First-principles data

At the r2SCAN meta-GGA level, Pt8V3Ti (Amm2, orthorhombic) shows a largest atomic moment of 1.16 μB, a magnetisation of 0.00 T, a size of the spin polarisation at Fermi level of 0.00 % and a lead of parallel spins over the best other order of -21 meV per magnetic atom.
At the r²SCAN+rVV10 level, Al2NaRbCl8 (R-3, rhombohedral) shows a mean Bader charge (Rb) of 0.89 e, a mean Bader charge (Na) of 0.89 e, a mean Bader charge (Al) of 2.46 e and a mean Bader charge (Cl) of -0.84 e.
At the r2SCAN meta-GGA level, WHfLi2O6 (R3, rhombohedral) shows a lattice thermal conductivity in its best direction at 300 K by the Boltzmann equation in r2SCAN of 5.80 W/(m K).
According to r2SCAN meta-GGA, the (100) face of Ru2Tb3Ge3 (Cmcm, orthorhombic) (terminated by Ru2Tb3Ge3 over Ru2Tb3Ge3) has a surface energy of 1.7 J/m2.
At the r2SCAN meta-GGA level, the (041) face of IrInBa4O8 (Cmmm, orthorhombic) (terminated by BaO over 2 O) shows a work function of 3.0 eV.
At the r2SCAN meta-GGA level, NbLaSr2N4 (Pmn21, orthorhombic) (600 K) shows a frequency below which heat is carried (50%) of 47 cm-1 and a frequency below which heat is carried (90%) of 134 cm-1.
At the r²SCAN+rVV10 level, tetragonal LiOH(001)/cubic InP(110) shows a work of separation of 0.217 J/m², a shortest distance across of 2.41 Å and an interface dipole of -0.632 eV.
According to r²SCAN+SOC, electrons as charge carriers in PtNa2H4 (I4/mmm, tetragonal) has a Seebeck coefficient at 900 K (doping 1e+18 per cm³) of -566 μV/K, a Seebeck coefficient at 900 K (doping 1e+19 per cm³) of -369 μV/K and a Seebeck coefficient at 900 K (doping 1e+20 per cm³) of -183 μV/K.
At the r2SCAN meta-GGA level, Ta3ZrMg5 (C2, monoclinic) shows a lattice constant a of 10.81 Å, a lattice constant b of 10.20 Å, a lattice constant c of 3.556 Å, a density of 6.774 g/cm³ and a mean distance to the nearest neighbour of 2.861 Å.
At the r²SCAN+SOC level, Tl2Ag2HgF6 (C2/m) shows a r2SCAN gap with the coupling of 2.29 eV.
According to r2SCAN meta-GGA, Au2SrSi (Cmcm, orthorhombic) has a shear modulus of 28.2 GPa, a Young's modulus of 74.6 GPa, a Poisson ratio of 0.32, a density of 9.79 g/cm³, a hydrostatic bulk modulus of 66.2 GPa and a universal anisotropy index of 1.5.
At the HSE06+SOC level, positive charge carriers (holes) in PtMgLa2O6 (P21/c, monoclinic) shows a Seebeck coefficient at 600 K (doping 1e+18 per cm³) of 705 μV/K, a Seebeck coefficient at 600 K (doping 1e+19 per cm³) of 507 μV/K, a Seebeck coefficient at 600 K (doping 1e+20 per cm³) of 312 μV/K and a Seebeck coefficient at 600 K (doping 1e+21 per cm³) of 136 μV/K.
At the r²SCAN+rVV10 level, Ge34Sb34Se32 glass (remark: a learned potential made the glass) shows a harmonic heat capacity (500 K) of 0.269 J/(g K) and a harmonic heat capacity (600 K) of 0.270 J/(g K).
At the r²SCAN+rVV10 level, ThAg2K2Te4 (C2/m, monoclinic) shows a bulk modulus of 29 GPa.
According to r2SCAN meta-GGA, IrNbGe (Pnma, orthorhombic) has a theoretical band gap with spin-orbit coupling of 0.00 eV.
According to r2SCAN meta-GGA, the (11-26) face of Ta4Hg3O12 (R3m, rhombohedral) has a surface energy of 0.7 J/m2.